First-principles data

According to DFT (r2SCAN), Y2RhAuC in No. 123 has an electrons per atom (filled shells, C 2p) of 3.3 and a band centre from the Fermi level (filled shells, C 2p) of -3.68 eV.

According to DFT (r2SCAN), Ba2Rh3IrSb4 in No. 115 has an electrons per atom (filled shells, Ba 5p) of 6.0, a band centre from the Fermi level (filled shells, Ba 5p) of -13.31 eV, an electrons per atom (filled shells, Rh 4d) of 8.6, a band centre from the Fermi level (filled shells, Rh 4d) of -2.41 eV, an electrons per atom (filled shells, Ir 5d) of 8.3 and a band centre from the Fermi level (filled shells, Ir 5d) of -2.68 eV.

According to r2SCAN+rVV10, RbKIn2Cl8 in I-4 has an electrons per atom (filled shells, Rb 4p) of 6.0, a band centre from the valence band top (filled shells, Rb 4p) of -7.96 eV, an electrons per atom (filled shells, K 3p) of 6.0, a band centre from the valence band top (filled shells, K 3p) of -10.94 eV, an electrons per atom (filled shells, In 5s) of 0.8 and a band centre from the valence band top (filled shells, In 5s) of -5.83 eV.

According to DFT (r2SCAN), ScZrCoPt in No. 216 has an electrons per atom (filled shells, Sc 3d) of 1.8, a band centre from the Fermi level (filled shells, Sc 3d) of -2.69 eV, an electrons per atom (filled shells, Zr 4d) of 3.2, a band centre from the Fermi level (filled shells, Zr 4d) of -2.74 eV, an electrons per atom (filled shells, Co 3d) of 7.8 and a band centre from the Fermi level (filled shells, Co 3d) of -2.45 eV.

At the r2SCAN+U level, Na2LaPuO6 in P21/c shows an electrons per atom (filled shells, Pu 5f) of 4.7, a band centre from the valence band top (filled shells, Pu 5f) of -1.66 eV, an electrons per atom (filled shells, O 2p) of 4.6 and a band centre from the valence band top (filled shells, O 2p) of -1.68 eV.

According to r2SCAN+rVV10, Y3BiAs in Pnma has an electrons per atom (filled shells, Y 4d) of 2.1, a band centre from the Fermi level (filled shells, Y 4d) of -2.09 eV, an electrons per atom (filled shells, Bi 6s) of 1.6, a band centre from the Fermi level (filled shells, Bi 6s) of -11.40 eV, an electrons per atom (filled shells, Bi 6p) of 3.8 and a band centre from the Fermi level (filled shells, Bi 6p) of -2.97 eV.

At the r2SCAN+rVV10 level, La2Ge2Se in No. 166 shows an electrons per atom (filled shells, La 5d) of 2.1, an electrons per atom (filled shells, La 4f) of 0.2, a band centre from the Fermi level (filled shells, La 4f) of -2.00 eV, an electrons per atom (filled shells, Ge 4s) of 1.3, a band centre from the Fermi level (filled shells, Ge 4s) of -8.85 eV and an electrons per atom (filled shells, Ge 4p) of 2.7.

According to DFT (r2SCAN), Pd7InBi2Te2 in I4/mmm has an electrons per atom (filled shells, Pd 4d) of 9.3, a band centre from the Fermi level (filled shells, Pd 4d) of -2.99 eV, an electrons per atom (filled shells, In 5s) of 1.2, a band centre from the Fermi level (filled shells, In 5s) of -6.04 eV, an electrons per atom (filled shells, In 5p) of 2.0 and a band centre from the Fermi level (filled shells, In 5p) of -3.73 eV.

According to r2SCAN+U+rVV10, CeFe2Cl8 in No. 12 has an electrons per atom (filled shells, Ce 5d) of 1.8, an electrons per atom (filled shells, Ce 4f) of 1.0, a band centre from the valence band top (filled shells, Ce 4f) of -1.35 eV, an electrons per atom (filled shells, Fe 3d) of 6.1, a band centre from the valence band top (filled shells, Fe 3d) of -4.26 eV and an electrons per atom (filled shells, Cl 3p) of 5.4.

At the r2SCAN+rVV10 level, C8H15Cl3N2O4 in No. 4 shows an electrons per atom (filled shells, C 2p) of 2.6, a band centre from the valence band top (filled shells, C 2p) of -4.70 eV, an electrons per atom (filled shells, H 1s) of 0.6, a band centre from the valence band top (filled shells, H 1s) of -5.32 eV, an electrons per atom (filled shells, O 2p) of 4.7 and a band centre from the valence band top (filled shells, O 2p) of -2.47 eV.

At the DFT (r2SCAN) level, GdS2 in P21/c shows an electrons per atom (filled shells, Gd 5d) of 1.8, an electrons per atom (filled shells, Gd 4f) of 7.1, a band centre from the valence band top (filled shells, Gd 4f) of -5.08 eV, an electrons per atom (filled shells, S 3p) of 4.5 and a band centre from the valence band top (filled shells, S 3p) of -3.08 eV.

At the DFT (r2SCAN) level, Y3Ga5Al6 in No. 59 shows an electrons per atom (filled shells, Al 3p) of 2.0 and a band centre from the Fermi level (filled shells, Al 3p) of -4.26 eV.